| compound | space group | system | functional | remark | E_f [eV] |
|---|---|---|---|---|---|
| HgSiCSe | - | neutral vacant Si site in a sheet, in-plane strain ε_xx = ε_yy = +1.5%, 36 atoms per cell, elemental reference states | DFT (PBE) | - | 0.18 |
| Al2NP | P3m1 | neutral O interstitial, -2% biaxial epitaxial strain on (0001) (ordered-phase indexing), 36-atom simulation cell, elemental phases as reference | SevenNet-l3i5 (machine-learned potential) | - | -2.13 |
| NaCl-type CdS | - | neutral interstitial Cd, 32-atom supercell, S-rich conditions | PBE+D3(BJ) | doubtful: it includes the strain energy of another functional's geometry | 3.25 |
| Ge2SbGaTe5 | P3m1 | neutral antisite Ge on the Ga sublattice, 36-atom host supercell, chemical potentials taken from the elemental phases | SevenNet-0 (machine-learned potential) | doubtful: it includes the strain energy of another functional's geometry | 0.24 |
| CdSn5S6 | Pm | neutral S-on-Sn antisite (site 3 of 5), 24-atom cell, from the pure elements | PET-OMat-S (machine-learned potential) | doubtful: it includes the strain energy of another functional's geometry | 1.81 |
| BP | P63/mmc | neutral vacant P site, 48-atom supercell, P-rich conditions | LAK | doubtful: it includes the strain energy of another functional's geometry | 6.94 |
| TiSi5C6 | P3m1 | neutral antisite Si on the C sublattice (site 3 of 6), 48-atom host supercell, chemical potentials taken from the elemental phases | DFT (PBE) | doubtful: it includes the strain energy of another functional's geometry | 1.37 |
| CdHgSSe | R3m | neutral vacant Hg site, 28-atom host supercell, chemical potentials taken from the elemental phases | DFT (PBE) | - | 2.16 |
| ZnIn2Se4 | I-4 | neutral vacant In site (site 2 of 2), -1% biaxial (001) strain, 35-atom supercell, elemental reference states | PBEsol+D3(BJ) | doubtful: it includes the strain energy of another functional's geometry | 3.55 |
| Mg3In2SiO8 | P1 | neutral vacant O site (site 6 of 8), 28-atom host supercell, chemical potentials taken from the elemental phases | MACE-MPA-0+D3(BJ) (machine-learned potential) | - | 5.44 |
| MnCoF4 | Cmm2 | neutral Mn-on-Co antisite, 24-atom cell, from the pure elements | AM05 | doubtful: it includes the strain energy of another functional's geometry | -2.15 |
| GaAl5As6 | C2/m | neutral antisite Ga on the Al sublattice (site 3 of 3), 36-atom host supercell, chemical potentials taken from the elemental phases | PET-OMat-S (machine-learned potential) | - | 0.49 |
| TiNiSi2 | P4/mmm | neutral vacant Ti site, 32-atom host supercell, chemical potentials taken from the elemental phases | DFT (PBEsol) | - | 1.75 |
| Mg4S2SeTe | P3m1 | neutral Mg vacancy (next to 3 S and 1 Se), 32-atom cell, from the pure elements | SevenNet-l3i5 (machine-learned potential) | - | 4.43 |
| Hf4C3N | Pm-3m | neutral vacant Hf site (next to 4 C and 2 N), 32-atom host supercell, chemical potentials taken from the elemental phases | MACE-MPA-0 (machine-learned potential) | - | 6.42 |
| TaMoSe4 | P-6m2 | neutral vacant Mo site, 24-atom host supercell, chemical potentials taken from the elemental phases | r2SCAN+rVV10 | doubtful: it includes the strain energy of another functional's geometry | 5.52 |
| Mg6ZnS7 | R-3m | neutral H interstitial, 42-atom host supercell, chemical potentials taken from the elemental phases | DFT (PBE) | doubtful | 2.44 |
| Ta2V3Mn | R-3m | neutral antisite Mn on the Ta sublattice, 24-atom host supercell, chemical potentials taken from the elemental phases | PET-OMat-S (machine-learned potential) | - | 1.33 |
| NiFe | R-3m | neutral antisite Fe on the Ni sublattice, 32-atom supercell, Fe-rich conditions | DFT (PBEsol) | - | 0.21 |
| Ni2SiO4 | Fd-3m | neutral O vacancy, 28-atom cell, from the pure elements | DFT (PBE) | - | 4.58 |
| ordered W0.5Mo0.5Se2 | P-6m2 | neutral vacant Mo site, 24-atom host supercell, chemical potentials taken from the elemental phases | optB86b-vdW | doubtful: it includes the strain energy of another functional's geometry | 5.04 |
| ordered W0.5Mo0.5Si2 | P4/mmm | neutral vacant Si site (next to 1 Mo, 5 Si and 4 W), 24-atom host supercell, chemical potentials taken from the elemental phases | WC | doubtful: it includes the strain energy of another functional's geometry | 3.03 |
| LuLaPt2Bi2 | R3m | neutral vacant Bi site (10-fold site), 24-atom host supercell, chemical potentials taken from the elemental phases | DFT (PBE) | - | 2.65 |
| Mg2Ga3AlO8 | Imm2 | neutral Ga vacancy (4-fold site), 28-atom cell, from the pure elements | PET-OMat-S (machine-learned potential) | - | 9.20 |